First-principles data

NiCu (Pmmn, No. 59); MEAM (force field); cell volume V (Z = 2) 45.44 Å³
Rh6Al6SiGe2 (R-3); PBEsol; cell volume V (hexagonal axes, Z = 3) 677.2 Å³
CaYSe2 (R-3m); PBEsol; cell volume V (hexagonal axes) 286.5 Å³; number of formula units Z 3
Dy$_3$GaS$_6$ (Cmc2$_1$, No. 36); r2SCAN+rVV10; cell volume V 897.2 Å³; number of atoms in the cell 40; volume per atom 22.43 Å³
Cs$_2$TlMnCl$_6$ (Fm$\bar{3}$m, No. 225); vdW-DF-C09; cell volume V 1146 Å³; number of atoms in the cell 40; volume per atom 28.66 Å³
In$_4$SbP$_3$ (P$\bar{4}$m2, No. 115); r2SCAN; cell volume V 446.4 Å³; number of formula units Z 2
Nb$_4$AlTe$_8$ (F$\bar{4}$3m, No. 216); optB88-vdW; cell volume V 1447 Å³; number of formula units Z 4
PtGe2 (Pnnm); r2SCAN; cell volume V (6 atoms) 106.4 Å³